Computed values

According to r²SCAN, tetragonal Pd2BaO4 (I4_1/a) has a unit cell volume of 408.5 Å³ and a number of atoms in the cell of 28.

At the PBEsol level, orthorhombic Ag4Pt3Pd (C222) shows a unit cell volume of 250.6 Å³ and a number of formula units Z of 2.

At the r²SCAN level, orthorhombic Pb7C2 (Pmma) shows a unit cell volume (18 atoms) of 502.2 Å³.

At the r²SCAN level, orthorhombic AlGa2ZnIr2Ti3 (Amm2) shows a unit-cell volume (Z = 2) of 270.7 Å³ and a volume per atom of 15.04 Å³.

At the r²SCAN level, orthorhombic Zn5Ba (Cmcm) shows a unit cell volume (24 atoms) of 471.1 Å³.

At the PET-MAD-S 1.6 (machine-learned potential) level, ZnTe (P6422) shows a unit cell volume of 155.7 Å³, a number of formula units Z of 3 and a volume per atom of 25.96 Å³.

At the SevenNet-0 (machine-learned potential) level, tetragonal potassium metaborate (I-42d) shows a cell volume of 165.9 Å³, a number of formula units Z of 4 and a volume per atom of 10.37 Å³.

At the r²SCAN level, orthorhombic IrCu2 (Cmcm) shows a unit cell volume of 151.6 Å³ and a number of formula units Z of 4.

According to PBEsol, Cd3SbI3 (Pm) has a cell volume V (Z = 1) of 281.2 Å³.

According to r²SCAN, orthorhombic Cu2SiS2Te (Imm2) has a volume of the conventional unit cell of 241.4 Å³ and a number of atoms in the cell of 12.

At the r2SCAN+rVV10 level, triclinic K2CsAs7P4 (P-1) shows a cell volume (Z = 2) of 835.5 Å³.

According to r2SCANh, monoclinic AuLi5O4 (C2/m) has a unit cell volume (20 atoms) of 200.8 Å³.

According to HSE06, CaLa2ZrO6 (P21/c) has a volume of the conventional unit cell (20 atoms) of 290.6 Å³.

According to r2SCAN+rVV10, rhombohedral InAg2KCl6 (R3) has a cell volume V (hexagonal axes, Z = 3) of 768.9 Å³.

At the HSE06 level, orthorhombic ZnRbKSe2 (Ima2) shows a conventional cell volume of 628.9 Å³ and a number of formula units Z of 4.

At the PBEsol level, tetrarooseveltite (bismuth(III) arsenate) shows a volume of the unit cell (Z = 4) of 302.5 Å³.

At the PBE level, orthorhombic MgB2Ge2 (Pnnm) shows a unit cell volume of 163.6 Å³ and a number of formula units Z of 2.

At the r²SCAN level, τ7-Al3Fe2Si3 shows a unit cell volume (Z = 8) of 831.4 Å³.

At the r²SCAN level, monoclinic potassium disilicate (P2_1/c) shows a unit cell volume of 1156 Å³ and a number of atoms in the cell of 72.

At the PBEsol level, monoclinic SnSi4C (Cm) shows a volume of the unit cell of 220.4 Å³ and a number of formula units Z of 2.

At the r²SCAN level, ε-indium sulphide shows a cell volume (hexagonal axes) of 669.3 Å³, a number of atoms in the cell of 30 and a volume per atom of 22.31 Å³.

At the r2SCAN+rVV10 level, cubic Cu3WLi3P4 (P-43m) shows a cell volume of 177.5 Å³, a number of formula units Z of 1 and a volume per atom of 16.14 Å³.

According to HSE06, monoclinic TiAg2S3 (Cc) has a cell volume V (24 atoms) of 552.5 Å³.

At the EAM (force field) level, Pt3Cu (I4/mmm) shows a conventional cell volume (8 atoms) of 111.4 Å³.

According to PBE, hexagonal Hg4NiFe (P6_222) has a cell volume V (Z = 3) of 350.5 Å³ and a volume per atom of 19.47 Å³.

According to r²SCAN, hexagonal Y2CTe (P6_3/mmc) has a conventional cell volume (Z = 2) of 179.8 Å³.

At the r2SCAN+U level, trigonal Mo2FeKO8 (P-3m1) shows a unit-cell volume (12 atoms) of 198.1 Å³.

According to r²SCAN, tetragonal lanthanum oxyfluoride (P4/nmm) has a volume of the conventional unit cell (Z = 2) of 96.78 Å³.

At the r²SCAN level, hexagonal Al3AuIn3Ge2 (P-62m) shows a conventional cell volume of 179.8 Å³, a number of atoms in the cell of 9 and a volume per atom of 19.98 Å³.

According to PET-MAD-S 1.6 (machine-learned potential), LiLaSb2 (P4/nmm) has a unit cell volume of 214.2 Å³, a number of formula units Z of 2 and a volume per atom of 26.78 Å³.

At the PBEsol level, tetragonal Cu2ScLaO2Te2 (P4mm) shows a unit-cell volume of 144.5 Å³, a number of formula units Z of 1 and a volume per atom of 18.06 Å³.

According to PET-OMat-S (machine-learned potential), tetragonal ordered NiGa0.25Al0.75 (P4/mmm) has a cell volume of 96.67 Å³, a number of atoms in the cell of 8 and a volume per atom of 12.08 Å³.